crystal & symmetry & method & remark & result & expt. \\
\hline
amorphous Zr$_{0.37}$La$_{0.31}$Al$_{0.25}$Si$_{0.07}$O$_{1.72}$ & - & r²SCAN+rVV10 & a learned potential made the glass & mass density (ρ) 5.13 g/cm3 & - \\
Ni3C & P6322 & r2SCAN & - & calculated density 8.141 g/cm3; ⟨d$_{NN}$⟩ 1.875 angstrom; lattice parameter a 4.548 angstrom; length of lattice vector c 4.283 angstrom; shortest distance between nickel and a neighbouring atom 1.875 angstrom & Ni3C (R-3c): density 7.88 g/cm³ (X-ray) \\
amorphous Ge$_{13}$Se$_{29}$Si$_{23}$Te$_{35}$ & - & r²SCAN+rVV10 & a learned potential made the glass & mass density (ρ) 4.160 g/cm3; elastic modulus 16.245 GPa; mean coordination number ⟨r⟩ 2.703; average bond length 2.469 angstrom; formation energy E$_{f}$ -0.138 eV atom⁻¹ & - \\
amorphous Ge$_{7}$In$_{12}$Te$_{81}$ & - & r²SCAN+rVV10 & a learned potential made the glass & mass density (ρ) 5.650 g/cm3; elastic modulus 20.507 GPa; mean coordination number ⟨r⟩ 2.707; average bond length 2.810 angstrom; formation energy E$_{f}$ -0.022 eV atom⁻¹ & - \\
SrAg8In3 & R3m & r2SCAN & - & calculated density 8.60 g/cm3 & - \\
Zn$_{4}$HfSc & P4/mmm & r2SCAN & - & calculated density 8.104 g/cm3; ⟨d$_{NN}$⟩ 2.721 angstrom; lattice parameter a 3.009 angstrom; length of lattice vector c 10.98 angstrom; mean bond length between the Zn site and its 10 nearest neighbours 2.814 angstrom & - \\
WMg$_{3}$P$_{4}$ & Pmn2$_{1}$ & r²SCAN+rVV10 & - & calculated density 3.35 g/cm3; energy above the convex hull of competing phases 309 meV per atom; cohesive energy (E$_{coh}$) 3.86 eV atom⁻¹ & - \\
Hf$_{5}$Cd$_{3}$O$_{13}$ & R$\bar{3}$ & r2SCAN & - & calculated density 8.96 g/cm3; energy above the convex hull of competing phases 105 meV per atom; cohesive energy (E$_{coh}$) 6.40 eV atom⁻¹ & - \\
Ba4Zr3TiO12 & I4mm & r2SCAN & - & calculated density 6.15 g/cm3; energy above the convex hull of competing phases 10 meV per atom; cohesive energy (E$_{coh}$) 6.74 eV atom⁻¹ & - \\
HfCu4Cd & F-43m & r2SCAN & - & calculated density 10.74 g/cm3; energy above the convex hull of competing phases -24 meV per atom; cohesive energy (E$_{coh}$) 4.00 eV atom⁻¹; total density of states (TDOS) at E$_{F}$ 0.12 per eV per atom & - \\
amorphous Ge26Si23Te51 & - & r²SCAN+rVV10 & a learned potential made the glass & mass density (ρ) 4.75 g/cm3 & - \\
amorphous S$_{48}$Sb$_{5}$Te$_{47}$ & - & r²SCAN+rVV10 & a learned potential made the glass & mass density (ρ) 4.41 g/cm3 & - \\
Zr$_{2}$CuO$_{5}$ & P$\bar{1}$ & r2SCAN & - & calculated density 5.63 g/cm3; cohesive energy (E$_{coh}$) 6.56 eV atom⁻¹ & - \\
NiTi$_{3}$Zr$_{3}$Sb$_{2}$ & P$\bar{6}$2m & r2SCAN & - & calculated density 6.81 g/cm3 & - \\
Ba2AuN2 & C2/c & r2SCAN & - & calculated density 6.66 g/cm3 & - \\
MoHgF$_{6}$ & R$\bar{3}$ & PBEsol & - & calculated density 4.318 g/cm3; ⟨d$_{NN}$⟩ 2.022 angstrom; lattice parameter a 5.720 angstrom; length of lattice vector c 16.72 angstrom; mean bond length between the Hg site and its 6 nearest neighbours 3.316 angstrom & - \\
amorphous W$_{0.5}$B$_{0.4}$Ta$_{0.1}$ & - & r2SCAN & a learned potential made the glass & mass density (ρ) 15.4 g/cm3 & - \\
GeTe & Pmma & r²SCAN+D3(BJ) & - & calculated density 4.857 g/cm3; ⟨d$_{NN}$⟩ 2.554 angstrom; lattice parameter a 4.252 angstrom; b-axis length 3.885 angstrom; length of lattice vector c 8.288 angstrom; mean bond length between the Te site and its 2 nearest neighbours 2.592 angstrom & GeTe (R3m): density 6.2 g/cm³ \\
Zn$_{2}$Ti$_{3}$N & P4$_{1}$32 & r2SCAN & - & calculated density 6.02 g/cm3; energy above the convex hull of competing phases 48 meV per atom; cohesive energy (E$_{coh}$) 4.47 eV atom⁻¹; total density of states (TDOS) at E$_{F}$ 0.74 per eV per atom & - \\
MnCa$_{8}$Ge$_{7}$O$_{24}$ & P$\bar{1}$ & r²SCANh & - & calculated density 5.14 g/cm3; energy above the convex hull of competing phases 60 meV per atom & - \\
Hg2Ru2O7 & Fd-3m & r²SCAN+rVV10 & - & calculated density 8.98 g/cm3; cohesive energy (E$_{coh}$) 4.08 eV atom⁻¹ & - \\
AlIrS & Pmn2$_{1}$ & r2SCAN & - & calculated density 8.536 g/cm3; ⟨d$_{NN}$⟩ 2.352 angstrom; lattice parameter a 2.921 angstrom; b-axis length 5.431 angstrom; length of lattice vector c 6.162 angstrom; mean bond length between the Al site and its 6 nearest neighbours 2.637 angstrom & - \\
IrInO & P$\bar{3}$ & r2SCAN & - & calculated density 11.99 g/cm3; energy above the convex hull of competing phases 248 meV per atom; cohesive energy (E$_{coh}$) 4.95 eV atom⁻¹; total density of states (TDOS) at E$_{F}$ 0.27 per eV per atom & - \\
GaRhGe & P2$_{1}$/m & r2SCAN & - & calculated density 8.08 g/cm3; energy above the convex hull of competing phases 147 meV per atom; total density of states (TDOS) at E$_{F}$ 0.32 per eV per atom & - \\